Calculated properties

Formula  Symmetry  System  Theory  Result
cubic ScCoTe  F-43m  compare: mixture  RPBE  V0 (RPBE) 19.01 Å³ per atom; energy of formation E_f at the RPBE level -0.711 eV/atom
Ta3V4Sn3C5  R3m  compare: mixture  RPBE  V0 (RPBE) 13.90 Å³ per atom; energy of formation E_f at the RPBE level -0.334 eV/atom; largest atomic magnetic moment calculated with the RPBE functional 0.00 μ_B